First-principles data

- AgNaXeO2 (No. 2): DFT (r2SCAN) theoretical Eg 0.99 eV
- Cu2SrGeS4 (No. 121): HSE06+D3 theoretical Eg 1.75 eV; vs expt.: Cu2SrGeS4 (trigonal): band gap = 2.8 eV
- Zn3Sc (No. 194), in the TiZn3 lattice: DFT (LDA) theoretical Eg 0.00 eV
- CsS3 (No. 2), (010) slab, film 9.1 angstroms in thickness: hybrid DFT (HSE06) theoretical Eg 2.79 eV